Within WC, TiCrSiC3 in P3m1 (remark: another spin order may be lower) is found to have a magnetic moment of 1.86 μB/formula unit.
Within r2SCAN+rVV10, Sn5Li2 in P4/mbm is found to have a total spin moment of 0.00 μB/formula unit.
Within PBEsol+SOC, IrTiY2Si2 in P-4m2 (remark: another spin order may be lower) is found to have a net moment of 0.90 μB/formula unit.
LaNiGe in I41md was studied in DFT-r2SCAN, where its M_tot equals 0.00 μB per formula unit.
Ni2Rb2Cs5F11 in I4mm was studied in r2SCAN+U, where its total magnetic moment equals 0.00 μB/formula unit.
Within r2SCAN+rVV10, BaCdSbF in P4/nmm is found to have a magnetic moment of 0.00 μB/formula unit.
Os3ZrB2 in P6/mmm was studied in DFT-PBE, where its total spin moment per formula unit equals 0.00 μB.
CoTiGe in P-62m was studied in DFT-PBEsol (remark: the magnetic order is undecided), where its total spin moment equals 0.00 μB/formula unit.
Within DFT-r2SCAN, Pt2Ir5 in R-3m is found to have a magnetic moment of 0.00 μB/formula unit.
Within DFT-r2SCAN, Mg2BiBr in R-3m is found to have a net moment m per formula unit of 0.00 Bohr magnetons.
Within DFT-r2SCAN, Ni4Gd7Sb7 in R3 (remark: the magnetic order is undecided) is found to have a total spin moment of 0.00 μB/formula unit.
Within DFT-r2SCAN, K2Sr2W3O12 in C222 is found to have a magnetic moment per formula unit of 0.00 μB.
Ru4Co25 in I-43m was studied in DFT-r2SCAN, where its net moment equals 52.09 μB/formula unit.
Within DFT-r2SCAN, CuSO4 in P2_1/m is found to have a magnetic moment of 0.00 μB/formula unit.
Within DFT-r2SCAN, RhAlPtO6 in P-31c is found to have a net magnetic moment of 2.00 μB per formula unit.
Within DFT-HSE06, Sn2MnTe4 in C2/m (remark: other calculations of this phase find no net moment) is found to have a magnetic moment of 3.94 μB per formula unit.
Within LAK, BeLi4P2 in P-4m2 is found to have a magnetic moment of 0.00 μB per formula unit.
TcNb15C16 in Im-3m was studied in DFT-r2SCAN, where its total spin moment equals 0.00 μB per formula unit.
Sr16CuCo7Mo8O48 in P-1 was studied in r2SCAN+U, where its total magnetic moment equals 2.00 μB/formula unit.
TiYO3 in R-3c was studied in DFT-PBEsol (remark: another spin order may be lower), where its M_tot equals 0.93 μB per formula unit.
Within r2SCAN+rVV10, Ga2Ag5 in C2/c is found to have a magnetic moment per formula unit of 0.00 μB.
Within DFT-r2SCAN, CrV2B6 in P6/mmm is found to have a net magnetic moment of 1.34 μB per formula unit.
Within r2SCAN+rVV10, Mn2Cr2Mo in I4/mmm is found to have a total spin moment of 0.00 μB/formula unit.
CoFe2MnB4 in Imm2 was studied in DFT-r2SCAN, where its total magnetic moment equals 0.00 μB per formula unit.
Within r2SCAN+rVV10, monoclinic As2Se3 in P2_1/c is found to have a magnetic moment per formula unit of 0.00 μB.
Within DFT-r2SCAN, Pd16Se7 in I-43m is found to have a total spin moment of 0.00 μB per formula unit.
Within r2SCAN+rVV10, Zn3MgTeS3 in P3m1 is found to have a magnetic moment of 0.00 μB per formula unit.
Within DFT-r2SCAN, AlAgO2 in P6_3/mmc is found to have a magnetic moment of 0.00 μB per formula unit.
Ga2Te in P42/ncm was studied in r2SCANh, where its total magnetic moment equals 0.00 μB/formula unit.
Cu5Te2F in P1 was studied in r2SCAN+rVV10, where its magnetic moment per formula unit equals 0.00 μB.
Within r2SCAN+rVV10, MnThSiTe in Pmmn is found to have a total spin moment of 0.00 μB/formula unit.
orthorhombic TiCaO3 in Pnma was studied in HSEsol, where its total spin moment equals 0.00 μB per formula unit.